Task: estimate the r²SCAN result for rhombohedral Pd7P3 in R-3.
Answer: width of hyperbolic range 0.00 eV and mean interband ε2 from 800 to 2500 nm 42

Q: What does r²SCAN give for the (1-11) surface of Zr3(AsO4)4(O2)2 in P-1 (ending in O (out of 3 O) over 2 O (out of 3 O) and O, from the bulk band edges)?
A: The surface ionization energy is 7.44 eV.

Task: estimate the r²SCAN result for monoclinic Na3ThF7 in Cm.
Answer: distance to the next valence band 0.01 eV

Q: What does r²SCAN give for orthorhombic Ti2Rh5Ir in Pbam?
A: The colour CIELAB (L*) is 84, the colour CIELAB (a*) is 3, the colour CIELAB (b*) is -4 and the colour CIELAB (C*) is 5.

Q: What does r²SCAN with HSE06 band edges give for a vacancy on the Sr sublattice in cubic Sr2NF in Fd-3m?
A: The zero phonon line (electron capture at charge -1) is 1.16 eV, the relaxation energy (electron capture at charge -1) is 0.62 eV, the mean phonon energy (electron capture at charge -1) is 37 meV, the lower bound on the Huang Rhys factor (electron capture at charge -1) is 16.7, the classical barrier to nonradiative capture (electron capture at charge -1) is 0.11 eV and the emission peak if radiative (electron capture at charge -1) is 0.53 eV.

Q: What does MACE-MPA-0 (machine-learned potential) give for Hf2InN in R3m?
A: The volume is 16.8 Å³/atom.

Task: estimate the PBEsol result for PbCd2Se2S in Cm.
Answer: highest zone-centre vibration of the computed cell 272.2 cm⁻¹

Q: What does PBEsol give for orthorhombic Cu5Co6Ga in Cmmm?
A: The longitudinal speed of sound in a polycrystal is 5.500 km/s, the transverse speed of sound in a polycrystal is 2.671 km/s and the elastic Debye temperature is 401.1 K.

Task: estimate the r²SCAN+U result for triclinic NiMnFeSb2(PO4)6 in P1.
Answer: volume 12.4 Å³/atom

Task: estimate the r²SCAN result for orthorhombic BaCuScS3 in Cmcm.
Answer: shear modulus 39.1 GPa, Young's modulus 97.7 GPa, Poisson ratio 0.25, density 4.43 g/cm³, hydrostatic bulk modulus 64.8 GPa and universal anisotropy index 0.39

Task: estimate the r²SCAN with spin–orbit coupling result for hole transport in tetragonal CaC4O4 in I41/amd.
Answer: Seebeck coefficient at 300 K (doping 1e+18 per cm³) 771 μV/K, Seebeck coefficient at 300 K (doping 1e+19 per cm³) 572 μV/K, Seebeck coefficient at 300 K (doping 1e+20 per cm³) 374 μV/K and Seebeck coefficient at 300 K (doping 1e+21 per cm³) 177 μV/K

Q: What does Hartree-Fock give for rhombohedral ordered Cd0.4Mg0.6S0.6Se0.4 in R3m?
A: The lowest optical phonon at the zone centre (negative if imaginary) is 32.52 cm⁻¹.